Simulation summary

amorphous silicon lanthanum zirconium oxynitride (La/(Si+La+Zr) = 0.26, Zr/(Si+La+Zr) = 0.19, N/(N+O) = 0.35) by r2SCAN+rVV10 (remark: a learned potential made the glass) → optical dielectric constant 3.91, static permittivity εs 14.4
amorphous Zr47Ti31Hf11Mg11 oxide by r2SCAN+rVV10 (remark: a learned potential made the glass) → optical dielectric constant 4.77, static permittivity εs 25.6
a-Ge8Se9S83 by r2SCAN+rVV10 (remark: a learned potential made the glass) → optical dielectric constant 4.81, static permittivity εs 5.42
an amorphous solid of 80.0% TeO2, 15.0% Li2O, 5.0% Nb2O5 by moles by r2SCAN+rVV10 (remark: a learned potential made the glass) → optical dielectric constant 4.23, static permittivity εs 22.4
amorphous In0.12Ge0.31Si0.13Se0.44 by r2SCAN+rVV10 (remark: a learned potential made the glass) → optical dielectric constant 12.1, static permittivity εs 21.9
amorphous silicon aluminum oxynitride (Al/(Si+Al) = 0.26, N/(N+O) = 0.37) by r2SCAN+rVV10 (remark: a learned potential made the glass) → optical dielectric constant 3.05, static permittivity εs 6.68
amorphous In80Zr12Hf8 oxide by r2SCAN+rVV10 (remark: a learned potential made the glass) → optical dielectric constant 4.45, static permittivity εs 18.2
amorphous hafnium aluminum silicon lanthanum oxynitride (Al/(Hf+Al+Si+La) = 0.31, Si/(Hf+Al+Si+La) = 0.29, La/(Hf+Al+Si+La) = 0.06, N/(N+O) = 0.13) by r2SCAN+rVV10 (remark: a learned potential made the glass) → optical dielectric constant 3.48, static permittivity εs 12.2
amorphous Zr0.36La0.26Si0.26Al0.12O1.81 by r2SCAN+rVV10 (remark: a learned potential made the glass) → optical dielectric constant 3.67, static permittivity εs 16.5
amorphous Ti0.8Nb0.2O2.1 by r2SCAN+rVV10 (remark: a learned potential made the glass) → optical dielectric constant 5.42, static permittivity εs 31.5
amorphous boron silicon oxynitride (Si/(B+Si) = 0.47, N/(N+O) = 0.5) by r2SCAN+rVV10 (remark: a learned potential made the glass) → optical dielectric constant 2.92, static permittivity εs 5.32
amorphous Si90Zr10 oxynitride with 42% N by r2SCAN+rVV10 (remark: a learned potential made the glass) → optical dielectric constant 3.29, static permittivity εs 7.21